Calculated properties

Within r²SCAN+SOC, n-type carriers in chalcopyrite SnCdAs2 (remark: The undoped crystal's own electrons and holes change the coefficient by 10 μV/K or more up to 10¹⁸ per cm³ at 600 K and up to 10¹⁹ at 900 K, and the second set's often at heavier doping and lower temperature too. Those values hang on the gap, and on giving electrons and holes the same relaxation time. r2SCAN usually makes a gap too narrow. HSE06 gives these bands a gap of 0.25 eV) is found to have a thermoelectric power at 300 K and a carrier density of 1e+18 cm⁻³ of -77 μV K⁻¹ and a thermoelectric power at 300 K and a carrier density of 1e+19 cm⁻³ of -34 μV K⁻¹. Within r²SCAN+SOC, n-type carriers in ZnCu2SiSe3S in Cm, #8 is found to have a thermoelectric power at 300 K and a carrier density of 1e+18 cm⁻³ of -262 μV K⁻¹, a thermoelectric power at 300 K and a carrier density of 1e+19 cm⁻³ of -100 μV K⁻¹ and a thermoelectric power at 300 K and a carrier density of 1e+20 cm⁻³ of -45 μV K⁻¹. Within hybrid DFT (HSE06), n-type carriers in PrAsO4 in I4_1/a, #88 is found to have a thermoelectric power at 300 K and a carrier density of 1e+18 cm⁻³ of -548 μV K⁻¹, a thermoelectric power at 300 K and a carrier density of 1e+19 cm⁻³ of -363 μV K⁻¹, a thermoelectric power at 300 K and a carrier density of 1e+20 cm⁻³ of -222 μV K⁻¹ and a thermoelectric power at 300 K and a carrier density of 1e+21 cm⁻³ of -93 μV K⁻¹. Hole transport in BaO2 in C2/c, #15 was studied in r²SCAN+SOC, where its thermoelectric power at 300 K and a carrier density of 1e+18 cm⁻³ equals 756 μV K⁻¹, its thermoelectric power at 300 K and a carrier density of 1e+19 cm⁻³ equals 558 μV K⁻¹, its thermoelectric power at 300 K and a carrier density of 1e+20 cm⁻³ equals 360 μV K⁻¹ and its thermoelectric power at 300 K and a carrier density of 1e+21 cm⁻³ equals 173 μV K⁻¹. N-type carriers in VAs2 in C2/m, #12 was studied in r²SCAN+SOC (remark: The undoped crystal's own electrons and holes change the coefficient by 10 μV/K or more up to 10²⁰ per cm³ at 300 K, up to 10²¹ at 600 K and up to 10²¹ at 900 K, and the second set's often at heavier doping and lower temperature too. Those values hang on the overlap, and on giving electrons and holes the same relaxation time. r2SCAN can close a real gap. HSE06 gives these bands no gap), where its thermoelectric power at 300 K and a carrier density of 1e+18 cm⁻³ equals -22 μV K⁻¹, its thermoelectric power at 300 K and a carrier density of 1e+19 cm⁻³ equals -23 μV K⁻¹, its thermoelectric power at 300 K and a carrier density of 1e+20 cm⁻³ equals -28 μV K⁻¹ and its thermoelectric power at 300 K and a carrier density of 1e+21 cm⁻³ equals -34 μV K⁻¹. Within r²SCAN+SOC, hole transport in In2CdCu2Se5 in Cm, #8 (remark: The undoped crystal's own electrons and holes change the coefficient by 10 μV/K or more up to 10¹⁹ per cm³ at 300 K, up to 10²⁰ at 600 K and up to 10²⁰ at 900 K, and the second set's often at heavier doping and lower temperature too. Those values, of which some even have their sign reversed, hang on the gap, and on giving electrons and holes the same relaxation time. r2SCAN can close a real gap. HSE06 gives these bands a gap of 0.58 eV) is found to have a thermoelectric power at 300 K and a carrier density of 1e+18 cm⁻³ of -16 μV K⁻¹, a thermoelectric power at 300 K and a carrier density of 1e+19 cm⁻³ of 115 μV K⁻¹, a thermoelectric power at 300 K and a carrier density of 1e+20 cm⁻³ of 108 μV K⁻¹ and a thermoelectric power at 300 K and a carrier density of 1e+21 cm⁻³ of 42 μV K⁻¹. Holes in BaAg2S2 in P-3m1 was studied in r²SCAN+SOC, where its thermoelectric power at 300 K and a carrier density of 1e+18 cm⁻³ equals 560 μV K⁻¹, its thermoelectric power at 300 K and a carrier density of 1e+19 cm⁻³ equals 364 μV K⁻¹, its thermoelectric power at 300 K and a carrier density of 1e+20 cm⁻³ equals 185 μV K⁻¹ and its thermoelectric power at 300 K and a carrier density of 1e+21 cm⁻³ equals 94 μV K⁻¹. Within r²SCAN+SOC, holes in Ba3Ga3NbSi2O14 in P321 (remark: The holes are so heavy that they may hop rather than move in bands, which the calculation assumes) is found to have a thermoelectric power at 300 K and a carrier density of 1e+18 cm⁻³ of 709 μV K⁻¹, a thermoelectric power at 300 K and a carrier density of 1e+19 cm⁻³ of 511 μV K⁻¹, a thermoelectric power at 300 K and a carrier density of 1e+20 cm⁻³ of 313 μV K⁻¹ and a thermoelectric power at 300 K and a carrier density of 1e+21 cm⁻³ of 121 μV K⁻¹. Within HSE06+SOC, electrons in Mg2CoH5 in P4/nmm is found to have a thermoelectric power at 300 K and a carrier density of 1e+18 cm⁻³ of -517 μV K⁻¹, a thermoelectric power at 300 K and a carrier density of 1e+19 cm⁻³ of -321 μV K⁻¹, a thermoelectric power at 300 K and a carrier density of 1e+20 cm⁻³ of -141 μV K⁻¹ and a thermoelectric power at 300 K and a carrier density of 1e+21 cm⁻³ of -37 μV K⁻¹. Within r²SCAN+U+SOC, holes in La2CoAlO6 in R-3 is found to have a thermoelectric power at 300 K and a carrier density of 1e+18 cm⁻³ of 792 μV K⁻¹, a thermoelectric power at 300 K and a carrier density of 1e+19 cm⁻³ of 593 μV K⁻¹, a thermoelectric power at 300 K and a carrier density of 1e+20 cm⁻³ of 396 μV K⁻¹ and a thermoelectric power at 300 K and a carrier density of 1e+21 cm⁻³ of 206 μV K⁻¹. Within HSE06+SOC, n-type carriers in Zn3CdO4 in Pmn2_1, #31 is found to have a thermoelectric power at 300 K and a carrier density of 1e+18 cm⁻³ of -304 μV K⁻¹, a thermoelectric power at 300 K and a carrier density of 1e+19 cm⁻³ of -130 μV K⁻¹ and a thermoelectric power at 300 K and a carrier density of 1e+20 cm⁻³ of -34 μV K⁻¹. Within HSE06+SOC, holes in RbC8 in Fddd is found to have a thermoelectric power at 300 K and a carrier density of 1e+18 cm⁻³ of -5 μV K⁻¹, a thermoelectric power at 300 K and a carrier density of 1e+19 cm⁻³ of -5 μV K⁻¹, a thermoelectric power at 300 K and a carrier density of 1e+20 cm⁻³ of -5 μV K⁻¹ and a thermoelectric power at 300 K and a carrier density of 1e+21 cm⁻³ of -5 μV K⁻¹.